DFT results

BiCu2GaSe4 [I-42m] was studied in r2SCAN+rVV10, where its distance to the next valence band equals 0.47 eV.

TiHTeI [R3m] was studied in r2SCAN+rVV10, where its distance to the next valence band equals 0.24 eV.

Hg2TlCs3Br8 [P-3m1] was studied in r2SCAN+rVV10, where its distance to the next valence band equals 0.80 eV.

ScLu3O6 [R-3] was studied in r2SCAN, where its distance to the next valence band equals 0.00 eV.

Within r2SCAN+rVV10, TmLa2Tl3S6 [C2/m] is found to have a distance to the next valence band of 1.03 eV.

Within r2SCAN+rVV10, RbSH [P21/m] is found to have a distance to the next valence band of 0.01 eV.

beta-B2O3 [Cmc21] was studied in r2SCAN, where its distance to the next valence band equals 0.00 eV.

Within r2SCAN+rVV10, ordered Cs1.5K0.5PoO3 [P-3m1] is found to have a distance to the next valence band of 0.00 eV.

Within r2SCAN, Na3B3O8H4 [Cc] is found to have a distance to the next valence band of 0.00 eV.

Within r2SCAN+rVV10, C17H15ClN2O5 [P-1] is found to have a distance to the next valence band of 0.18 eV.

Within r2SCAN+rVV10, LaRb2CsCl6 [R3] is found to have a distance to the next valence band of 0.00 eV.

Within r2SCAN, MgNb2Co3Bi3 [Cc] is found to have a distance to the next valence band of 0.02 eV.

Within r2SCAN, CuMg2Ca2P3 [P63/mmc] is found to have a distance to the next valence band of 0.00 eV.

Within r2SCAN, CaGe4O9 [C2] is found to have a distance to the next valence band of 0.02 eV.

Within r2SCAN+rVV10, BiNa2Cs [Pmmn] is found to have a distance to the next valence band of 0.10 eV.

Pb2K2O3 [I213] was studied in r2SCAN, where its distance to the next valence band equals 1.43 eV.